First-principles data

Calculations on BiGa16Co47 (Fmm2, no. 42) with r2SCAN meta-GGA yield a cell volume V of 2995 Å³, a number of atoms in the cell of 256 and a volume per atom of 11.70 Å³.
With SevenNet-l3i5 (machine-learned potential), we obtain for Sn3TiS6Se2 (C2, no. 5) a cell volume V (Z = 2) of 587.0 Å³ and a volume per atom of 24.46 Å³.
With r2SCAN+D4, we obtain for AuAgCl4 (C2/c, no. 15) a cell volume V (Z = 4) of 584.2 Å³.
With r2SCAN meta-GGA, we obtain for ScLu3Se3O4 (Amm2, no. 38) a cell volume V (22 atoms) of 365.5 Å³ and a volume per atom of 16.61 Å³.
Calculations on AgMgBeAlTe4 (Pc) with r2SCAN+rVV10 yield a cell volume V (16 atoms) of 461.1 Å³.
With DFT (PBEsol), we obtain for Ce3Tl (Pm-3m) a cell volume V of 104.5 Å³, a number of formula units Z of 1 and a volume per atom of 26.12 Å³.
Calculations on La2Ba2O5 (C2/m, no. 12) with DFT (PBEsol) yield a cell volume V (18 atoms) of 344.0 Å³ and a volume per atom of 19.11 Å³.
Calculations on AlCd2AgTe4 (I-42m, no. 121) with HSE06 hybrid DFT yield a cell volume V (16 atoms) of 531.7 Å³ and a volume per atom of 33.23 Å³.
With DFT (PBEsol), we obtain for Al4PSb3 (P-4m2, no. 115) a cell volume V of 214.8 Å³ and a number of atoms in the cell of 8.
With HSE06 hybrid DFT, we obtain for Al5InSbAs5 (P3m1, no. 156) a cell volume V (Z = 1) of 297.2 Å³ and a volume per atom of 24.77 Å³.
With PBE0, we obtain for TlAuNa (Cmcm, no. 63) a cell volume V (12 atoms) of 282.4 Å³.
With DFT (PBEsol), we obtain for AgAsSe (Pnma, no. 62) a cell volume V of 298.9 Å³, a number of formula units Z of 4 and a volume per atom of 24.91 Å³.
Calculations on VTaGe (Fmmm, no. 69) with r2SCAN meta-GGA yield a cell volume V (24 atoms) of 373.7 Å³.
With PBE+U, we obtain for Pt4Eu3Ge16 (I4/mmm, no. 139) a cell volume V (Z = 2) of 978.9 Å³.
With r2SCAN meta-GGA, we obtain for Ta2Sc5C4N3 (R-3m, no. 166) a cell volume V (hexagonal axes) of 485.9 Å³ and a number of formula units Z of 3.
With r2SCAN meta-GGA, we obtain for TiZrLi4O6 (C2, no. 5) a cell volume V of 229.7 Å³ and a number of formula units Z of 2.
Calculations on Si2P4O3F2 (C2, no. 5) with r2SCAN+rVV10 yield a cell volume V of 811.4 Å³, a number of atoms in the cell of 44 and a volume per atom of 18.44 Å³.
With Stillinger-Weber (force field), we obtain for HgCd5Se6 (P3m1, no. 156) a cell volume V (Z = 1) of 333.1 Å³.
With r2SCAN meta-GGA, we obtain for GaCa6N5 (P63/mcm, no. 193) a cell volume V (24 atoms) of 415.2 Å³.
Calculations on Hg2Re2O7 (Fd-3m) with DFT (PBEsol) yield a cell volume V of 1114 Å³ and a number of atoms in the cell of 88.
Calculations on jamesonite (FePb4Sb6S14) with B3LYP (remark: it relaxed far from the starting structure) yield a cell volume V (50 atoms) of 1406 Å³ and a volume per atom of 28.12 Å³.
With r2SCAN meta-GGA, we obtain for Rh4LaCsGe4 (P4/nmm, no. 129) a cell volume V of 439.8 Å³ and a number of atoms in the cell of 20.
With r2SCAN meta-GGA, we obtain for MoTaC2 (C2/m, no. 12) a cell volume V (Z = 6) of 260.4 Å³.
With r2SCAN meta-GGA, we obtain for Cd2Rh2U (I4/mmm, no. 139) a cell volume V (Z = 2) of 186.8 Å³.